Within r²SCAN + SOC, ditin trioxide (Sn2O3) (C2/m) is found to have a Seebeck coefficient along the most conductive principal axis at 900 K without doping of -143 μV K⁻¹, an intrinsic S at T = 900 K along the principal axis with the second-largest σ of -546 μV K⁻¹ and a 900 K undoped thermopower along the axis of third-highest σ of -773 μV K⁻¹.
Within HSE06 + SOC, Sr4BiSbO (I4mm) is found to have an intrinsic S at 600 K of -142 μV K⁻¹ and an intrinsic S at 900 K of -117 μV K⁻¹.
Within HSE06 + SOC, AgInTeSe (Cc) is found to have a Seebeck coefficient along the most conductive principal axis at 600 K without doping of -434 μV K⁻¹, a Seebeck coefficient along the most conductive principal axis at 900 K without doping of -303 μV K⁻¹, an intrinsic S at T = 600 K along the principal axis with the second-largest σ of -518 μV K⁻¹, an intrinsic S at T = 900 K along the principal axis with the second-largest σ of -351 μV K⁻¹, a 600 K undoped thermopower along the axis of third-highest σ of -555 μV K⁻¹ and a 900 K undoped thermopower along the axis of third-highest σ of -374 μV K⁻¹.
NbCuO3 (P21/c) was studied in HSE06 + SOC, where its Seebeck coefficient along the most conductive principal axis at 900 K without doping equals -521 μV K⁻¹, its intrinsic S at T = 900 K along the principal axis with the second-largest σ equals -908 μV K⁻¹ and its 900 K undoped thermopower along the axis of third-highest σ equals -869 μV K⁻¹.